Na4Mg4GaAl3H24 (space group P-31c) by derived from HSE06, and from the study of self-trapping (r²SCAN, with the carrier's self-interaction removed), with any spin-orbit correction => computed separation of the self-trapped hole level from the CBM (any SOC correction included in the gap) 0.50 eV